{"formula": "CsHgHoTe₃", "sg": "Cmcm", "xc": "r2SCAN+rVV10 shifted to the HSE06 gap", "refractive index for 589 nm light polarised parallel to the a-axis": 3.08, "refractive index nb at 589 nm": 2.86, "refractive index for 589 nm light polarised parallel to the c-axis": 3.24}
{"formula": "α-Tl2TeO3", "sg": "Pban", "xc": "r2SCAN+rVV10", "electric field gradient (EFG) Vzz at tellurium nuclei [×10²¹ V/m²]": -45.3, "EFG asymmetry (Te)": 0.06}
{"formula": "CdO₅PtSr₂", "sg": "Immm", "xc": "r2SCAN meta-GGA", "remark": "doubtful", "average Pt-site bond length (6 nearest neighbors) [Å]": 1.995}
{"formula": "Si₄Ti₂WZr", "sg": "Pm", "xc": "optPBE-vdW", "volume per atom [A^3/atom]": 15.6}
{"formula": "AuLa₂Pd₄Sn₃", "sg": "P4̄m2", "xc": "r2SCAN meta-GGA", "minimum Pd–Sn interatomic distance [Å]": 2.58, "minimum Pd–Au interatomic distance [Å]": 2.70, "minimum La–Pd interatomic distance [Å]": 3.43}
{"formula": "amorphous Ge–Si–Te–Se (5 at.% Ge, 7 at.% Si, 61 at.% Te and 27 at.% Se)", "xc": "r2SCAN+rVV10", "remark": "a learned potential made the glass; its conductivities tend to be high", "minimum thermal conductivity at room temperature (Cahill-Pohl model) [W/mK]": 0.22, "high-T Cahill-Watson-Pohl minimum thermal conductivity [W/mK]": 0.23, "longitudinal elastic wave speed [km s⁻¹]": 2.08, "transverse sound velocity [km s⁻¹]": 1.13}
{"formula": "Ge₄O₉Sn", "sg": "C2", "xc": "r2SCAN meta-GGA", "index of refraction (polarization at polar angle 44° from z, azimuth 180° from x)": 1.892, "refractive index nb (E ∥ b)": 1.931, "index of refraction (polarization at polar angle 46° from z, azimuth 0° from x)": 1.972}
{"formula": "AgAsSr", "sg": "P6₃/mmc", "xc": "r2SCAN meta-GGA", "Ag 4d electron count per atom (filled states)": 9.9, "band center ε_4d − E_VBM of occupied Ag states [eV]": -5.45, "As 4s electron count per atom (filled states)": 1.8, "band center ε_4s − E_VBM of occupied As states [eV]": -11.21, "As 4p electron count per atom (filled states)": 4.7, "band center ε_4p − E_VBM of occupied As states [eV]": -2.76}
{"formula": "La₂O₂Te (lanthanum oxytelluride)", "sg": "I4/mmm", "case": "hole transport", "xc": "HSE06 + SOC", "300 K Seebeck coefficient when doped to 1e+18 carriers per cubic centimeter [μV/K]": 481, "300 K Seebeck coefficient when doped to 1e+19 carriers per cubic centimeter [μV/K]": 291, "300 K Seebeck coefficient when doped to 1e+20 carriers per cubic centimeter [μV/K]": 166, "300 K Seebeck coefficient when doped to 1e+21 carriers per cubic centimeter [μV/K]": 90}
{"formula": "Cu₂MnS₄Zn", "sg": "I4̄2m", "case": "300 K", "xc": "r2SCAN meta-GGA", "remark": "metallic, and in good metals electrons carry most of the heat; the lattice part leaves out scattering by electrons, so may be too high", "κ_lat [W/mK]": 11, "κL (isotopically pure) [W/mK]": 11, "κ_lat (grain size 100 nm) [W/mK]": 4.9, "lattice component of thermal diffusivity [mm²/s]": 5.5, "ρc_v [MJ/(m³ K)]": 2.03, "heat-capacity-weighted phonon–phonon linewidth in per cent of frequency": 2.2}
{"formula": "CaMn5Cl12", "sg": "C2/m", "xc": "r2SCAN+U+rVV10", "stiffness matrix element C44 [GPa]": 6.4, "stiffness matrix element C55 [GPa]": 6.4, "stiffness matrix element C66 [GPa]": 21.7, "stiffness matrix element C15 [GPa]": 1.4, "stiffness matrix element C25 [GPa]": -1.4, "stiffness matrix element C35 [GPa]": 0.0}
{"formula": "Mo₂V₂W (101̄1) surface", "sg": "R3̄m", "case": "3.6 Å thick film", "xc": "r2SCAN meta-GGA", "surface energy σ [J/m^2]": 3.22}